Simulation summary

When Cu2TiS3 (Cc, No. 9) is calculated with hybrid DFT (HSE06), the calculated band gap is 1.4 eV. We ran DFT (r2SCAN) on AgFe2GaTe4 (I-42m, No. 121) and found that its AFM–PM transition temperature TN is 304 K, its MFA critical temperature Tc is 496 K, its asymptotic Curie temperature is -502 K, its width of the magnon spectrum is 70 meV, its largest spin-wave velocity is 33 km s⁻¹ and its minimum magnon velocity v_min is 15 km s⁻¹. When KBaYSi2O7 (P21/c) is calculated with DFT (r2SCAN), the E_above_hull is 0.0 meV per atom, the E_coh per atom is 6.27 eV atom⁻¹ and the density is 4.05 g/cm3. When SrCa2PdO5 (Immm, No. 71) is calculated with DFT (r2SCAN), the E_above_hull is 58 meV per atom, the E_coh per atom is 5.00 eV atom⁻¹ and the density is 4.87 g/cm3. When HfPdPb (F-43m) is calculated with hybrid DFT (HSE06), the ΔEf is -0.6 eV atom⁻¹. When F_Se in BaLaAgSe2S (Cmcm, No. 63) is calculated with r2SCAN+rVV10 with HSE06 band edges (remark: further charges may be stable), the ZPL (h⁺ capture at q = -1) is 2.11 eV, the reorganisation energy λ for hole capture by a centre of charge -1 is 0.61 eV, the mean phonon energy of the q → q + 1 hole-capture transition with q = -1 is 20 meV, the lower bound on the electron–phonon coupling strength (Huang–Rhys S) for hole capture at defect charge -1 is 30.2, the classical nonradiative hole-trapping barrier (defect charge -1 before capture) is 0.91 eV and the PL peak position for radiative hole capture by the -1 charge state is 1.49 eV. When Y6In2Al (P-62m, No. 189) is calculated with DFT (r2SCAN), the elastic shear modulus is 25.2 GPa, the modulus of elasticity is 65.4 GPa, the Poisson's ratio is 0.30, the density is 5.03 g/cm3, the bulk modulus (K) is 52.8 GPa and the A^U is 3.8. We ran DFT (r2SCAN) on FeSn3 (Cmce) and found that its average QTAIM charge of Fe is -0.04 e and its average QTAIM charge of Sn is 0.01 e. When Co3CrSe4 (P-43m, No. 215) is calculated with DFT (r2SCAN), the E_above_hull is 123 meV per atom, the E_coh per atom is 3.81 eV atom⁻¹ and the density is 5.42 g/cm3. We ran DFT-PBEsol on Zn2CdIn3P3Se3 (Cm) and found that its incompressibility is 63 GPa. We ran r2SCAN+rVV10 on C2/m CuAl(001) on P63/mmc Ru(0001), fit 4 and found that its ideal work of separation is 3.86 J/m2, its closest atomic contact across the interface is 2.40 Å and its contact potential difference V_CPD is -1.14 eV. When the (210) surface plane of Mg3ZnO4 (P-43m, No. 215) (outermost layer half a layer of Mg, subsurface 2 O, from the bulk band edges) is calculated with hybrid DFT (HSE06), the E_vac − E_CBM is 1.9 eV. We ran r2SCAN+rVV10 on Li2LaSbSe4 (Imma) and found that its Vzz(La) is 1.36 ×10²¹ V/m², its La quadrupolar asymmetry parameter ηQ is 0.57, its absolute value of the nuclear quadrupole coupling constant of lanthanum is 6.75 MHz, its highest La NQR frequency is 1.40 MHz, its Vzz(Sb) is -1.24 ×10²¹ V/m² and its Sb quadrupolar asymmetry parameter ηQ is 0.37. When Ca2RhN2 (I4/mmm) is calculated with DFT (r2SCAN), the AFM–PM transition temperature TN is 76 K, the MFA critical temperature Tc is 93 K, the width of the magnon spectrum is 77 meV, the largest spin-wave velocity is 38 km s⁻¹ and the minimum magnon velocity v_min is 20 km s⁻¹. When InSbSe3 (Pnma, No. 62) is calculated with hybrid DFT (HSE06), the ion-clamped dielectric constant is 10.0, the refractive index n is 3.17, the optical anisotropy Δn is 0.368, the reflectance in the transparent region below the gap is 0.270 and the clamped-ion polarisability is 24.3 Å³ per formula unit. We ran DFT (r2SCAN) on Ca2HfS4 (Pbam) and found that its single-crystal elastic constant C11 is 107 GPa, its single-crystal elastic constant C12 is 50.5 GPa, its single-crystal elastic constant C13 is 35.0 GPa, its single-crystal elastic constant C22 is 81.0 GPa, its single-crystal elastic constant C23 is 45.4 GPa and its single-crystal elastic constant C33 is 129 GPa. We ran hybrid DFT (HSE06) on C20H20AgF6N4Sb (I-4, No. 82) and found that its calculated band gap is 4.1 eV. We ran DFT (r2SCAN) on Sr3AgGa3 (C2/m, No. 12) and found that its maximum ρλ over the transport axes is 66.0 ×10⁻¹⁶ Ω m². When TiTa6Nb5 (Immm, No. 71) is calculated with DFT (r2SCAN), the reflectivity for light of wavelength 450 nm is 48 %, the reflectivity for light of wavelength 550 nm is 44 %, the reflectivity for light of wavelength 633 nm is 53 % and the reflectivity for light of wavelength 650 nm is 57 %. We ran r2SCAN+rVV10 on a hole trapped by its own lattice distortion in ZnAlSbTe (R3m, No. 160) (remark: no self-trapped carrier was found) and found that its self-trapping energy EST is 0.00 eV. When Ti2Sn (P6_3/mmc, No. 194) is calculated with PET-OMat-S (machine-learned potential), the lowest Γ-point phonon frequency excluding acoustic modes (imaginary reported as negative) is 48.13 1/cm. We ran r2SCAN+rVV10 on K3PaS8 (I-42m, No. 121) and found that its valence-band separation Ev1 − Ev2 is 0.31 eV. When CdThBr6 (R-3, No. 148) is calculated with r2SCAN+rVV10, the 4d orbital population per Cd atom (occupied states) is 10, the normalized first moment of the occupied Cd 4d projected density of states about the VBM is -7.05 eV, the 6d orbital population per Th atom (occupied states) is 2.1, the 5f orbital population per Th atom (occupied states) is 0.6, the normalized first moment of the occupied Th 5f projected density of states about the VBM is -0.73 eV and the 4p orbital population per Br atom (occupied states) is 5.4. We ran DFT (r2SCAN) on Zr4C3N (Pm-3m) and found that its wavelength at the reflectance minimum is 550 nm and its dip reflectance is 34 %.